DFT results

compound & symmetry & case & functional & remark & result \\
\hline
ordered Sr0.5Ca0.5Se & P4/nmm, #129 & antisite Ca on the Sr sublattice (Ca_Sr), in the growth that favours it most & r2SCAN+rVV10 with HSE06 band edges & - & formation energy at the VBM for charge state 0 -0.02 eV \\
orthorhombic diantimony triselenide & Pnma, #62 & O dopant on a Se site (O_Se), site 4c at 0.24 0.25 0.23, in the growth that favours it most & r2SCAN+rVV10 with HSE06 band edges & The perfect crystal gains by a distortion that a defect or a carrier set off in another calculation, so it is probably unstable at 0 K, and these numbers are for the undistorted form & formation energy at the VBM for charge state 0 0.43 eV; formation energy at the VBM for charge state -1 2.03 eV; formation energy at the VBM for charge state -2 2.82 eV \\
Bi2O2(SeO4) & Ccce & Cl on O's site, site 8h at 0.25 0 0.01, in equilibrium with the phases into which the crystal would decompose & r2SCAN with HSE06 band edges & - & formation energy at the VBM for charge state +1 0.64 eV; formation energy at the VBM for charge state 0 3.48 eV; formation energy at the VBM for charge state -1 5.31 eV \\
diamond-cubic germanium & - & substitutional Cu atom (Cu_Ge), in the growth that favours it most & r2SCAN with HSE06 band edges & further charges may be stable & formation energy at the VBM for charge state 0 1.86 eV; formation energy at the VBM for charge state -1 1.87 eV; formation energy at the VBM for charge state -2 2.17 eV; formation energy at the VBM for charge state -3 2.94 eV \\
smithsonite (zinc(II) carbonate) & R-3c, #167 & Al dopant on a Zn site (Al_Zn), in the growth that favours it most & r2SCAN with HSE06 band edges & further charges may be stable & formation energy at the VBM for charge state +1 -2.50 eV \\
Ta6O13(TeO3)2 & P63/m, #176 & F dopant on an O site (F_O), site 12i at 0.0 0.75 0.16, in the growth that favours it most & r2SCAN+rVV10 with HSE06 band edges & further charges may be stable & formation energy at the VBM for charge state +1 -2.10 eV \\
ordered Cd0.5Zn0.5S & P-4m2, #115 & antisite S on the Cd sublattice (S_Cd), in the growth that favours it most & r2SCAN with HSE06 band edges & further charges may be stable & formation energy at the VBM for charge state +3 1.50 eV; formation energy at the VBM for charge state +2 1.10 eV; formation energy at the VBM for charge state +1 1.13 eV; formation energy at the VBM for charge state 0 1.80 eV; formation energy at the VBM for charge state -1 3.86 eV; formation energy at the VBM for charge state -2 5.80 eV \\
magnesium monosulfide (MgS) & R3m, #160 & S self-interstitial (S_i), in the growth that favours it most & r2SCAN with HSE06 band edges & - & formation energy at the VBM for charge state -2 7.93 eV \\
monoclinic ZrO2 & P21/c & O vacancy, site 4e at 0.43 0.17 0.66, in the growth that favours it most & r2SCAN with HSE06 band edges & further charges may be stable & formation energy at the VBM for charge state +2 -6.51 eV; formation energy at the VBM for charge state +1 -2.96 eV; formation energy at the VBM for charge state 0 1.12 eV \\
barium zinc fluoride (BaZnF4) & Cmc21, #36 & K dopant on a Ba site (K_Ba), in the growth that favours it most & r2SCAN with HSE06 band edges & further charges may be stable & formation energy at the VBM for charge state -1 2.38 eV \\
SrSi7N10 & Pc & C on N's site, site 2a at 0.63 0.13 0.3, in the growth that favours it most & r2SCAN with HSE06 band edges & - & formation energy at the VBM for charge state +3 -0.45 eV; formation energy at the VBM for charge state +2 0.33 eV; formation energy at the VBM for charge state +1 1.29 eV; formation energy at the VBM for charge state 0 2.28 eV; formation energy at the VBM for charge state -1 4.06 eV \\
ordered Sn0.5Ge0.5O2 & Cmmm, #65 & F dopant on an O site (F_O), site 4i at 0 0.32 0, in the growth that favours it most & r2SCAN with HSE06 band edges & - & formation energy at the VBM for charge state +1 -2.49 eV; formation energy at the VBM for charge state 0 0.46 eV \\
α-germanium(II) telluride & R3m, #160 & Sc dopant on a Ge site (Sc_Ge), in the growth that favours it most & r2SCAN+rVV10 with HSE06 band edges & further charges may be stable & formation energy at the VBM for charge state +1 0.54 eV; formation energy at the VBM for charge state 0 1.27 eV \\
layered perovskite BaLa2In2O7 & - & antisite La on the In sublattice (La_In), in the growth that favours it most & r2SCAN with HSE06 band edges & - & formation energy at the VBM for charge state 0 1.14 eV \\
TiO2-II & Pbcn & Ga on Ti's site, in the growth that favours it most & r2SCAN with HSE06 band edges & - & formation energy at the VBM for charge state +1 1.76 eV; formation energy at the VBM for charge state 0 1.94 eV; formation energy at the VBM for charge state -1 2.54 eV \\
Gd2S3-type yttrium sesquioxide & - & Cl dopant on an O site (Cl_O), site 4c at 0.03 0.25 0.39, in the growth that favours it most & r2SCAN with HSE06 band edges & - & formation energy at the VBM for charge state +1 -1.69 eV; formation energy at the VBM for charge state 0 2.57 eV \\
In2Ti2O7 & C2/m & O vacancy, site 2c at 0 0 0.5, in the growth that favours it most & r2SCAN with HSE06 band edges & further charges may be stable & formation energy at the VBM for charge state +2 -4.51 eV; formation energy at the VBM for charge state +1 -0.68 eV; formation energy at the VBM for charge state 0 2.93 eV \\
fergusonite yttrium orthoniobate & C2/c, #15 & Er dopant on an Y site (Er_Y), in the growth that favours it most & r2SCAN with HSE06 band edges & - & formation energy at the VBM for charge state 0 0.10 eV \\
AgMg2AlTe4 & I-42m, #121 & Mg-site vacancy (V_Mg), in the growth that favours it most & r2SCAN+rVV10 with HSE06 band edges & further charges may be stable & formation energy at the VBM for charge state +4 2.75 eV; formation energy at the VBM for charge state +3 2.17 eV; formation energy at the VBM for charge state +2 2.00 eV; formation energy at the VBM for charge state +1 2.06 eV; formation energy at the VBM for charge state -1 2.34 eV; formation energy at the VBM for charge state -2 3.50 eV \\
stannite Ag2CdGeSe4 & - & Ge-site vacancy (V_Ge), in the growth that favours it most & r2SCAN+rVV10 with HSE06 band edges & - & formation energy at the VBM for charge state +2 1.60 eV; formation energy at the VBM for charge state +1 1.93 eV; formation energy at the VBM for charge state -3 5.18 eV \\
ordered In0.25Al0.75N & Cm, #8 & Mg dopant on an In site (Mg_In), in equilibrium with the phases into which the crystal would decompose & r2SCAN with HSE06 band edges & further charges may be stable & formation energy at the VBM for charge state 0 1.21 eV; formation energy at the VBM for charge state -1 1.87 eV \\
silver(I) tellurite (Ag2TeO3) & P21/c, #14 & Sb dopant on a Te site (Sb_Te), in equilibrium with the phases into which the crystal would decompose & r2SCAN with HSE06 band edges & - & formation energy at the VBM for charge state +1 2.25 eV; formation energy at the VBM for charge state 0 2.16 eV; formation energy at the VBM for charge state -1 3.14 eV \\
beta-mercury(II) sulfide & F-43m, #216 & S self-interstitial (S_i), in the growth that favours it most & r2SCAN+rVV10 with HSE06 band edges & further charges may be stable & formation energy at the VBM for charge state 0 1.04 eV \\
Ge2S3 & Pnma & S vacancy, site 4c at 0.27 0.25 0.71, in the growth that favours it most & r2SCAN+rVV10 with HSE06 band edges & further charges may be stable & formation energy at the VBM for charge state +2 0.83 eV; formation energy at the VBM for charge state 0 0.97 eV \\
chalcopyrite MgSnP2 & - & Co dopant on a Sn site (Co_Sn), in the growth that favours it most & r2SCAN with HSE06 band edges & - & formation energy at the VBM for charge state +2 3.07 eV; formation energy at the VBM for charge state +1 2.82 eV; formation energy at the VBM for charge state 0 3.33 eV; formation energy at the VBM for charge state -1 4.21 eV; formation energy at the VBM for charge state -2 5.47 eV; formation energy at the VBM for charge state -3 8.24 eV \\
Cd4Te2SeS & I-42m, #121 & H interstitial (H_i), in the growth that favours it most & r2SCAN+rVV10 with HSE06 band edges & further charges may be stable & formation energy at the VBM for charge state +1 0.51 eV; formation energy at the VBM for charge state -1 3.11 eV \\
La3CuO2S3 & Pnma, #62 & antisite La on the Cu sublattice (La_Cu), in the growth that favours it most & r2SCAN with HSE06 band edges & further charges may be stable & formation energy at the VBM for charge state +2 1.90 eV \\
ordered ZnSe0.25S0.75 & R3m, #160 & Se self-interstitial (Se_i), in the growth that favours it most & r2SCAN with HSE06 band edges & - & formation energy at the VBM for charge state +2 2.39 eV; formation energy at the VBM for charge state +1 2.48 eV; formation energy at the VBM for charge state -1 6.21 eV \\
3R-molybdenum sulfoselenide & R3m, #160 & antisite S on the Se sublattice (S_Se), in the growth that favours it most & r2SCAN+rVV10 with HSE06 band edges & - & formation energy at the VBM for charge state 0 -0.05 eV \\
uranyl dichloride (UO2Cl2) & Pnma, #62 & vanadium dopant on a U site, in equilibrium with the phases into which the crystal would decompose & r2SCAN with HSE06 band edges & - & formation energy at the VBM for charge state +1 1.44 eV; formation energy at the VBM for charge state 0 2.82 eV; formation energy at the VBM for charge state -1 4.41 eV \\
MgHgSn2As4 & I-4, #82 & Mg-site vacancy (V_Mg), in the growth that favours it most & r2SCAN+rVV10 with HSE06 band edges & further charges may be stable & formation energy at the VBM for charge state +1 1.61 eV; formation energy at the VBM for charge state 0 1.80 eV; formation energy at the VBM for charge state -2 2.20 eV \\
Ag2Ti4O9 & C2/m & interstitial H, in equilibrium with the phases into which the crystal would decompose & r2SCAN with HSE06 band edges & - & formation energy at the VBM for charge state +1 -0.72 eV; formation energy at the VBM for charge state 0 1.82 eV; formation energy at the VBM for charge state -1 4.47 eV \\